Computed values

| crystal | symmetry | system | theory | dynamical stabilization temperature (SCPH, r2SCAN-corrected potential) [K] |
|---|---|---|---|---|
| Rb2ZrF6 | P-3m1 | temperature: 300 | self-consistent phonons (a learned potential corrected by r²SCAN, on DFT's structure as the potential relaxed it when warm) | 0.0 |
| Pb2BaF6 | Immm, No. 71 | temperature: 300 | self-consistent phonons (a learned potential corrected by r²SCAN, on DFT's structure as the potential relaxed it when warm) | 0.0 |